First-principles data

r2SCAN+rVV10 gives monoclinic Tl$_3$USn$_2$S$_6$ (C2/m, #12) a distance to the next valence band of its spin of 0.00 eV.

r2SCAN+U+rVV10 predicts that triclinic Tl$_2$FeSnCl$_6$ (P$\bar{1}$, #2) has a distance to the next valence band of its spin of 0.25 eV.

r2SCAN predicts that orthorhombic EuBe$_2$(BO$_3$)$_2$ (Fddd, #70) has a distance to the next valence band of its spin of 0.00 eV.

r2SCAN+U predicts that monoclinic Na$_2$Fe(SO$_4$)F$_3$ (P2$_1$/m, #11) has a distance to the next valence band of its spin of 0.00 eV.

r2SCAN predicts that tetragonal LaCeCu$_2$O$_2$Te$_2$ (P4mm, #99) has a distance to the next valence band of its spin of 0.63 eV.

r2SCAN+U gives monoclinic Y$_2$TiVO$_6$ (P2$_1$/c, #14) a distance to the next valence band of its spin of 0.01 eV.

r2SCAN gives hexagonal Ce$_3$MgAlS$_7$ (P6$_3$, #173) a distance to the next valence band of its spin of 0.00 eV and a distance to the valence top of the other spin of 1.28 eV.

r2SCAN+U predicts that CsK2CrF6 (P21/c) has a distance to the next valence band of its spin of 0.00 eV and a distance to the valence top of the other spin of 2.23 eV.

r2SCAN+U+rVV10 gives monoclinic KSrCoBr$_5$ (C2/c, #15) a distance to the next valence band of its spin of 0.00 eV.

r2SCAN gives Ag2Cu2NpS4 (C2/m) a distance to the next valence band of its spin of 0.26 eV.

r2SCAN predicts that monoclinic InCr$_5$S$_8$ (C2/m, #12) has a distance to the next valence band of its spin of 0.19 eV.

r2SCAN+U gives NiP5O14 (P21/c) a distance to the next valence band of its spin of 0.00 eV and a distance to the valence top of the other spin of 0.06 eV.

r2SCAN predicts that orthorhombic KFeTiS$_3$ (Cmcm, #63) has a distance to the next valence band of its spin of 0.01 eV.

r2SCAN+rVV10 predicts that triclinic C$_{26}$H$_{36}$MnN$_2$O$_{14}$ (P$\bar{1}$, #2) has a distance to the next valence band of its spin of 0.23 eV and a distance to the valence top of the other spin of 1.53 eV.

r2SCAN+rVV10 predicts that TlMgPuBr6 (P-31c) has a distance to the next valence band of its spin of 0.00 eV and a distance to the valence top of the other spin of 0.96 eV.

r2SCAN+U gives rhombohedral CaTiTa(PO$_4$)$_3$ (R3c, #161) a distance to the next valence band of its spin of 0.00 eV.

r2SCAN+rVV10 gives orthorhombic Fr$_2$CoSe$_2$ (Ibam, #72) a distance to the next valence band of its spin of 0.00 eV.

r2SCAN+U gives trigonal KNi(SO$_4$)$_2$ (P$\bar{3}$, #147) a distance to the next valence band of its spin of 0.16 eV.

r2SCAN+U gives monoclinic CsVF$_5$ (C2/c, #15) a distance to the next valence band of its spin of 0.00 eV and a distance to the valence top of the other spin of 2.28 eV.

r2SCAN gives hexagonal La$_3$BeCrS$_7$ (P6$_3$, #173) a distance to the next valence band of its spin of 0.03 eV.

r2SCAN+U predicts that NaNi2(SeO4)2(OH)·H2O (Cm) has a distance to the next valence band of its spin of 0.07 eV.

r2SCAN+U predicts that triclinic BaCoRhO$_6$ (P1, #1) has a distance to the next valence band of its spin of 0.05 eV.

r2SCAN gives monoclinic CdPuF$_5$ (C2/c, #15) a distance to the next valence band of its spin of 0.00 eV.

r2SCAN+U predicts that orthorhombic Sr$_3$Co$_2$O$_5$Cl$_2$ (Imm2, #44) has a distance to the next valence band of its spin of 0.00 eV.